Simulation summary

TlCoIrCl6 [C2] | r²SCAN+U+rVV10 | EFG tensor eigenvalue Vzz for Tl -9.03 ×10²¹ V/m² | EFG asymmetry (Tl) 0.02 | EFG tensor eigenvalue Vzz for Co 8.64 ×10²¹ V/m² | EFG asymmetry (Co) 0.04 | Co NQCC (absolute value) 87.7 MHz | max. NQR freq. (Co) 18.8 MHz